Within r2SCAN meta-GGA, Ag$_2$MgGeSe$_4$ (I$\bar{4}$) is found to have a unit cell volume of 412.8 Å³ and a number of atoms in the cell of 16. Within r²SCAN+D3(BJ), AgGaSTe (P3m1) is found to have a unit-cell volume (Z = 2) of 187.6 Å³. Within r2SCAN meta-GGA, CoAlSn (Pnma) is found to have a volume of the unit cell of 197.1 Å³ and a number of formula units Z of 4. Ta$_2$Si$_3$C$_5$ (Cm) was studied in DFT (PBEsol), where its unit cell volume (Z = 2) equals 235.0 Å³ and its volume per atom equals 11.75 Å³. Within vdW-DF3-opt1, InSb (P4/nmm) is found to have a volume of the conventional unit cell of 112.6 Å³ and a number of atoms in the cell of 4. Within r2SCAN meta-GGA, Sr$_2$Rh$_2$Si (C2/c) is found to have a conventional cell volume (Z = 4) of 452.8 Å³. Within r2SCAN meta-GGA, Y$_2$Sc$_2$Ge$_2$N (I4/mmm) is found to have a cell volume of 279.5 Å³ and a number of formula units Z of 2. NaMnO$_4$ (P2$_1$/c) was studied in r2SCAN meta-GGA, where its conventional cell volume (24 atoms) equals 335.0 Å³.